DFT results

With r2SCAN meta-GGA, we obtain for Ti4N (Pm-3m, #221) a unit-cell volume of 71.89 Å³ and a number of atoms in the cell of 5.